Calculated properties

Q: What does PBE give for Na6PBi (No. 187)?
A: The unit-cell volume is 220.7 Å³ and the number of atoms in the cell is 8.

Q: What does EAM (force field) give for TaMo3 (No. 123)?
A: The unit cell volume is 64.43 Å³ and the number of formula units Z is 1.

Q: What does PET-OMat-S (machine-learned potential) give for Zn2SSe (No. 8)?
A: The unit cell volume is 350.2 Å³, the number of formula units Z is 4 and the volume per atom is 21.89 Å³.

Task: estimate the r²SCAN result for Dy5Pd2In4 (No. 55).
Answer: volume of the unit cell 529.5 Å³ and number of formula units Z 2